With r2SCAN, we obtain for Sc4MgPd3 (space group P4/mmm) an average atomic basin volume of scandium from Bader analysis of 12.0 Å3, an average atomic basin volume of magnesium from Bader analysis of 9.2 Å3 and an average atomic basin volume of palladium from Bader analysis of 31.0 Å3. Calculations on valence-band holes in Ca4OCl6 (space group P63mc) with r²SCAN with spin–orbit coupling (remark: The holes are so heavy that they may hop rather than move in bands, which the calculation assumes) yield a S (300 K, doping 1e+18 cm⁻³) of 740 μV/K, a S (300 K, doping 1e+19 cm⁻³) of 542 μV/K, a S (300 K, doping 1e+20 cm⁻³) of 345 μV/K and a S (300 K, doping 1e+21 cm⁻³) of 159 μV/K. Calculations on the (10-11) surface of SrAs2O6 (space group P-31m) (ending in 2 O over As) with r2SCAN yield a calculated E_g(surface) of 3.65 eV. With r²SCAN with spin–orbit coupling, we obtain for Sr2CoRhIn4 (space group Amm2) a Co orbital moment for magnetization along the b axis of 0.098 Bohr magnetons, a Rh orbital moment for magnetization along the b axis of 0.004 Bohr magnetons, an orbital magnetic moment of cobalt with spins along the a axis of 0.095 Bohr magnetons and an orbital magnetic moment of rhodium with spins along the a axis of 0.003 Bohr magnetons. With r²SCAN+rVV10, we obtain for niobium(IV) telluride (space group R3m) a K_0 of 34 GPa. With r²SCAN+rVV10, we obtain for NaNpSeS (space group R3m) a m* of holes parallel to the (001) plane of 0.46 m₀ and an effective mass of holes in the c direction of 8.3 m₀. With r2SCAN, we obtain for Ca5Al2Si2N8 (space group Pbcn) an energy offset between the first and second valence bands of 0.00 eV. With r2SCAN, we obtain for a Sb atom occupying a S lattice site in vysotskite (palladium monosulfide) (space group P42/m) (substituted fraction x = 1/16) an a-axis lattice constant of 6.511 Å, a lattice parameter c of 6.710 Å, an average nearest-neighbor distance at the 4-coordinate dopant site of 2.551 Å and a change in cell volume per atom of 2.237 %. Calculations on KAmS2 (space group R-3m) with r²SCAN+rVV10 yield a calculated band gap of 0.00 eV. With vdW-DF2, we obtain for orthopyroxene manganese metagermanate a spin magnetic moment of Mn of 4.07 Bohr magnetons. When it is measured, the ordered moment is 4.27 μB (orthopyroxene (enstatite type), for Mn, 4.2 K, first Mn sublattice, neutron diffraction). Calculations on the (110) surface of Y2PdAg (space group Fm-3m) (slab: large) with RPBE yield a RPBE adsorption energy of H of -0.62 eV, a RPBE adsorption energy of S of -2.511 eV and a DFT-RPBE ΔΔE_ads(H − S) of 1.89 eV. Calculations on Cs3VO(CO3)(O2)2 (space group Cm) with r2SCAN yield a vib. free energy (50 K) of 72 meV/atom, a vib. free energy (100 K) of 67 meV/atom, a vib. free energy (200 K) of 50 meV/atom, a vib. free energy (298 K) of 25 meV/atom, a vib. free energy (600 K) of -86 meV/atom and a vib. free energy (1000 K) of -287 meV/atom.